Computed values

* C₁₃H₂₈N₂O₁₃ (P1): r2SCAN+rVV10 modulus of rigidity 6.1 GPa, Young's modulus 16.7 GPa, Poisson's ratio 0.37, theoretical density 1.61 g/cm3, bulk modulus 21.0 GPa, elastic anisotropy index Aᵁ 8.6
* Ba₃ZrIr₂O₉ (P6₃/mmc): DFT (r2SCAN) modulus of rigidity 72.7 GPa, Young's modulus 188 GPa, Poisson's ratio 0.30, theoretical density 8.19 g/cm3, bulk modulus 153 GPa, elastic anisotropy index Aᵁ 0.07